Task: estimate the GFN1-xTB (tight binding) result for AlB3N3As (R3m, No. 160).
Answer: conventional cell volume (hexagonal axes) 219.1 Å³ and number of atoms in the cell 24

Task: estimate the r2SCAN result for NbZr2 (P6/mmm, No. 191).
Answer: conventional cell volume 63.03 Å³ and number of formula units Z 1

Task: estimate the r2SCAN result for CaPdRhP2 (I-4m2).
Answer: conventional cell volume (Z = 2) 160.3 Å³

Task: estimate the r²SCAN+U result for Mn2Cm3Sb3O14 (R-3m).
Answer: conventional cell volume (hexagonal axes, 66 atoms) 854.7 Å³

Task: estimate the PBEsol result for Zr2Pt2GaSb (I-42d, No. 122).
Answer: conventional cell volume (24 atoms) 487.9 Å³ and volume per atom 20.33 Å³

Task: estimate the LDA result for thallium tin trichloride (R-3, No. 148).
Answer: conventional cell volume (hexagonal axes) 867.0 Å³ and number of atoms in the cell 30

Q: What does r2SCAN give for Hf3CdN (Pm-3m, No. 221)?
A: The conventional cell volume (5 atoms) is 87.15 Å³.

Q: What does PBEsol give for BaCaMg6La4 (I4/mmm, No. 139)?
A: The conventional cell volume (24 atoms) is 753.3 Å³.

Task: estimate the HSE06 result for Sc5SbTe4 (Immm, No. 71).
Answer: conventional cell volume 501.8 Å³ and number of formula units Z 2

Task: estimate the HSE06 result for LiLa2VO6 (R-3, No. 148).
Answer: conventional cell volume (hexagonal axes, Z = 3) 344.1 Å³

Q: What does PBEsol give for Hf3Fe6H8 (I4_1/a, No. 88)?
A: The conventional cell volume is 571.9 Å³ and the number of atoms in the cell is 68.

Task: estimate the HSE06 result for Zr5VAu2 (P-4m2, No. 115) (remark: not the ground state).
Answer: conventional cell volume 160.5 Å³ and number of atoms in the cell 8

Task: estimate the HSE06+D3 result for C2H8BrN (C2/m, No. 12).
Answer: conventional cell volume (48 atoms) 482.9 Å³

Task: estimate the PET-MAD-S 1.6+D3(BJ) (machine-learned potential) result for Ga2SbBi (I-42d, No. 122).
Answer: conventional cell volume 479.7 Å³ and number of atoms in the cell 16

Q: What does HSEsol give for LiGaSiSe4 (Pc, No. 7)?
A: The conventional cell volume is 334.6 Å³ and the number of formula units Z is 2.

Task: estimate the r2SCAN result for CaPtO2 (C2/m, No. 12).
Answer: conventional cell volume 106.5 Å³ and number of atoms in the cell 8